{"formula": "SiGeO4", "sg": "F-43m", "xc": "DFT-PBE", "remark": "doubtful", "volume of the unit cell [Å³]": 470.6, "number of atoms in the cell": 24, "volume per atom [Å³]": 19.61}